Simulation summary

compound & space group & theory & site moments without 4f moments (Pd) [μB] \\
\hline
Ho$_5$PdSb$_2$ & Pnma & r2SCAN+rVV10 & 0.03 \\